DFT results

Calculations on Fddd RuAl2(001) on Fm-3m PbS(110) with r2SCAN+rVV10 yield a work of separation of 1.41 J/m^2 and a shortest interfacial contact distance of 2.37 angstrom.

Calculations on a La2GeI2 (0001)/hexagonal molybdenum ditelluride (0001) junction with r2SCAN+rVV10 yield a work of separation of 0.211 J/m^2, a shortest interfacial contact distance of 3.86 angstrom and an interfacial dipole energy of 0.0122 eV.

With r2SCAN+rVV10, we obtain for a praseodymium oxybromide (001)/barium zincate (01-12) junction a work of separation of 0.87 J/m^2, a shortest interfacial contact distance of 2.39 angstrom and an interfacial dipole energy of 1.48 eV.

With r2SCAN+rVV10, we obtain for a lithium selenide (111)/cubic cadmium sulfide (111)B junction, lattice match 3 a work of separation of 0.897 J/m^2, a shortest interfacial contact distance of 2.35 angstrom and an interfacial dipole energy of -1.19 eV.

Calculations on a zinc aluminate (110)/zinc gallate (110) junction with r2SCAN+rVV10 yield a work of separation of 4.21 J/m^2, a shortest interfacial contact distance of 1.92 angstrom and an interfacial dipole energy of 0.113 eV.

Calculations on R-3m Bi(0001) on I4/mmm Gd2BiO2(101), fit 3 with r2SCAN+rVV10 yield a work of separation of 0.542 J/m^2, a shortest interfacial contact distance of 2.87 angstrom and a work function difference (Bi minus Gd2BiO2) of 2.03 eV.

With r2SCAN+rVV10, we obtain for Fm-3m KH(100) on P42/mnm GeO2(100) a work of separation of 0.29 J/m^2, a shortest interfacial contact distance of 3.01 angstrom and an interfacial dipole energy of -1.57 eV.

With r2SCAN+rVV10, we obtain for P63/mmc Ti(10-10) on P4/nmm Ta2Se(001) a work of separation of 1.94 J/m^2, a shortest interfacial contact distance of 2.40 angstrom and a work function difference (Ti minus Ta2Se) of 0.28 eV.

With r2SCAN+rVV10, we obtain for Fm-3m HfN(100) on P4/mmm NbRu(101) a work of separation of 2.99 J/m^2, a shortest interfacial contact distance of 2.25 angstrom and a work function difference (HfN minus NbRu) of -2.33 eV.

Calculations on a scandium monosulfide (100)/tin dioxide (100) junction with r2SCAN+rVV10 (remark: this method failed a lab check: work of separation) yield a work of separation of 2.42 J/m^2.

Calculations on a potassium bromide (100)/tin dioxide (100) junction, lattice match 2 with r2SCAN+rVV10 yield a work of separation of 0.493 J/m^2, a shortest interfacial contact distance of 2.54 angstrom and an interfacial dipole energy of -2.39 eV.

With r2SCAN+rVV10, we obtain for a sodium chloride (110)/copper indium sulfide (110) junction a work of separation of 0.692 J/m^2, a shortest interfacial contact distance of 2.57 angstrom and an interfacial dipole energy of -1.18 eV.

With r2SCAN+rVV10, we obtain for Pnma YScO3(110) on C2/c SnNb2O6(100) a work of separation of 1.11 J/m^2, a shortest interfacial contact distance of 2.16 angstrom and an interfacial dipole energy of -1.04 eV.

With r2SCAN+rVV10, we obtain for a titanium hydride (101)/bismuth oxyfluoride (001) junction (remark: this method failed a lab check: work of separation) a work of separation of 0.76 J/m^2.

Calculations on P-421c Pd4Se(001) on C2/m NbTe2(20-1) with r2SCAN+rVV10 yield a work of separation of 1.70 J/m^2, a shortest interfacial contact distance of 2.49 angstrom and a work function difference (Pd4Se minus NbTe2) of -0.31 eV.

Calculations on a lead chloride (101)/titanium dioxide (100) (P4_2/mnm) junction with r2SCAN+rVV10 yield a work of separation of 0.478 J/m^2, a shortest interfacial contact distance of 2.52 angstrom and an interfacial dipole energy of -0.167 eV.